Ba1 Mg2 P2 (space group I4/mmm, no. 139) by r2SCAN meta-GGA -> unit cell volume (Z = 2) 240.4 Å³, volume per atom 24.04 Å³
Nb1 O6 Sc1 Sr2 (space group I4/mmm, no. 139) by DFT (PBEsol) -> conventional cell volume 524.6 Å³, number of atoms in the cell 40
B6 N5 Sb1 (space group Amm2, no. 38) by GFN1-xTB (tight binding) -> cell volume 249.5 Å³, number of atoms in the cell 24, volume per atom 10.40 Å³
Fe2 Te4 Zn1 (space group I-4, no. 82) by r2SCAN+rVV10 -> unit cell volume (14 atoms) 406.4 Å³
SrSiO3 (space group Pm-3m) by PET-OMat-S (machine-learned potential) -> volume of the conventional unit cell 50.43 Å³, number of formula units Z 1
Al6 Ge1 Si1 (space group P-6m2, no. 187) by DFT (PBE) -> volume of the conventional unit cell 133.4 Å³, number of atoms in the cell 8
Bi1 In2 Ni3 (space group P6/mmm, no. 191) by DFT-LDA -> cell volume V 101.0 Å³, number of atoms in the cell 6
C6 Cu1 Zr7 (space group R-3, no. 148) by r2SCAN meta-GGA -> conventional cell volume (hexagonal axes, Z = 3) 580.4 Å³
Sr2Ag2Ga (space group C2/c) by DFT (PBEsol) -> cell volume V 512.7 Å³, number of formula units Z 4
Al1 Ce2 Cr1 O6 (space group Fm-3m, no. 225) by r2SCAN meta-GGA -> conventional cell volume 443.2 Å³, number of formula units Z 4, volume per atom 11.08 Å³
KBaP (space group F-43m) by HSE06 hybrid DFT -> conventional cell volume 444.2 Å³, number of formula units Z 4, volume per atom 37.02 Å³
O6 Pb1 Sn2 Sr1 (space group I-42m, no. 121) by rSCAN -> conventional cell volume 265.3 Å³, number of formula units Z 2
Ni1 P1 Zr1 (space group P6_3/mmc, no. 194) by SCAN -> unit-cell volume (Z = 2) 87.70 Å³
Ga1 K1 Te2 (space group I4/mcm, no. 140) by r2SCAN meta-GGA -> unit cell volume (Z = 4) 522.1 Å³
In1 S1 (space group Pnnm, no. 58) by r2SCAN meta-GGA -> unit cell volume (Z = 4) 199.8 Å³
Co3Ru (space group P-6m2) by SevenNet-0 (machine-learned potential) -> conventional cell volume 47.65 Å³, number of formula units Z 1
Al6 Ta1 Ti1 (space group P4/mmm, no. 123) by MS-PBEl -> cell volume V 127.1 Å³, number of formula units Z 1
zinc-blende ZnO by PET-MAD-S 1.6+D3(BJ) (machine-learned potential) -> unit-cell volume 93.38 Å³, number of atoms in the cell 8
Ba4 Ga6 O12 S1 (space group I-43m, no. 217) by r2SCAN meta-GGA -> volume of the conventional unit cell (Z = 2) 925.7 Å³
Bi5As3Te6 (space group Pm) by PET-OMat-S+D3(BJ) (machine-learned potential) -> cell volume (Z = 1) 427.4 Å³
SrCuScS3 (space group Cmcm) by HSE06 hybrid DFT -> volume of the conventional unit cell (24 atoms) 482.2 Å³, volume per atom 20.09 Å³
BiGaS3 (space group Ama2) by r2SCAN+rVV10 -> conventional cell volume (Z = 4) 511.0 Å³
Lu1 Os8 Sc3 (space group P3m1, no. 156) by DFT (PBE) -> conventional cell volume (Z = 1) 201.8 Å³
CaCu2GeS4 (space group I-42m) by r2SCAN meta-GGA -> volume of the conventional unit cell 326.6 Å³, number of formula units Z 2
Be4 P4 Si1 (space group P-42m, no. 111) by SCAN -> volume of the unit cell (9 atoms) 131.6 Å³
SrMgSiO4 (space group Pnma) by r2SCAN meta-GGA -> unit cell volume (28 atoms) 340.5 Å³
Ag1 Bi1 Cl1 N1 (space group R3m, no. 160) by rev-vdW-DF2 -> unit cell volume (hexagonal axes, 12 atoms) 235.3 Å³
Li1 Mn3 O6 (space group Pmn2_1, no. 31) by r2SCAN+U -> volume of the conventional unit cell (20 atoms) 197.6 Å³
FeSi-type OsSi (space group P213) by r2SCAN meta-GGA -> cell volume 108.2 Å³, number of atoms in the cell 8, volume per atom 13.52 Å³
CuInZrTe3 (space group Cmcm) by r2SCAN+rVV10 -> cell volume (Z = 4) 646.3 Å³
Au1 S2 Ta1 (space group P6_3/mmc, no. 194) by r2SCAN meta-GGA -> conventional cell volume (8 atoms) 148.5 Å³
Ag2 Ga1 I1 Se2 (space group Cc, no. 9) by r2SCAN+rVV10 -> unit cell volume (Z = 4) 616.8 Å³